First-principles data

PdPtGe (P63mc); optB88-vdW; cell volume V: 100.3 Å³; number of formula units Z: 2; volume per atom: 16.71 Å³
YCuAs₂ (P4/nmm, No. 129); DFT-r2SCAN; cell volume V (8 atoms): 149.8 Å³
C15 TaV₂ (Fd3̄m, No. 227); rev-vdW-DF2; cell volume V: 355.9 Å³; number of formula units Z: 8
Mn3InC (Pm-3m); DFT (LDA); cell volume V: 55.75 Å³; number of atoms in the cell: 5; volume per atom: 11.15 Å³
Rb₂Na₃LiH₆ (C2, No. 5); DFT-PBEsol; cell volume V: 402.5 Å³; number of atoms in the cell: 24
Mg₂Pb₃ (R3̄m, No. 166); AM05; cell volume V (hexagonal axes): 410.1 Å³; number of formula units Z: 3; volume per atom: 27.34 Å³
Al₃BNAs₃ (Cm, No. 8); PET-MAD-S 1.6 (machine-learned potential); cell volume V (Z = 2): 275.7 Å³; volume per atom: 17.23 Å³
rhombohedral GeTe; DFT-r2SCAN; cell volume V (hexagonal axes): 167.6 Å³; number of formula units Z: 3
Ba₂Nb₇O₁₀ (I4/mmm, No. 139); DFT-r2SCAN; cell volume V (38 atoms): 527.4 Å³
Mg₂BiSbO₆ (R3̄, No. 148); r2SCAN+D3(BJ); cell volume V (hexagonal axes): 390.8 Å³; number of atoms in the cell: 30; volume per atom: 13.03 Å³
VTiSn2C4 (P3m1); PET-OMat-S (machine-learned potential); cell volume V: 115.8 Å³; number of formula units Z: 1; volume per atom: 14.47 Å³
Sr₃CoN₃ (Cmcm, No. 63); DFT-PBEsol; cell volume V (Z = 4): 483.5 Å³; volume per atom: 17.27 Å³
Cd₄Hg₂SeSTe₄ (C222, No. 21); Stillinger-Weber (force field); cell volume V: 747.8 Å³; number of formula units Z: 2; volume per atom: 31.16 Å³
As₂SiO₅ (Cmc2₁, No. 36); DFT-PBE; cell volume V (32 atoms): 493.3 Å³
Rb₂PtS₂ (Immm, No. 71); SevenNet-l3i5 (machine-learned potential); cell volume V (10 atoms): 273.0 Å³
Na₂Ca₃PaTe₆ (C2/m, No. 12); r2SCAN+rVV10; cell volume V (Z = 2): 764.2 Å³; volume per atom: 31.84 Å³